Compound  Symmetry  Method  Drude plasma energy ħΩ_p [eV]  Square root of the mean-square Fermi velocity [×10⁵ m/s]  Bulk resistivity × electron mean free path [×10⁻¹⁶ Ω m²]  Smallest principal plasma frequency [eV]  Largest principal value of ωp [eV]  Product of resistivity and electron mean free path along the most favourable axis [×10⁻¹⁶ Ω m²]
Zn5PtPd6  Immm, orthorhombic  r²SCAN  5.19  7.14  13.8  4.52  5.85  10.5
Co9Zr2La  R-3m, rhombohedral  r²SCAN  2.53  1.97  18.4  2.44  2.70  17.4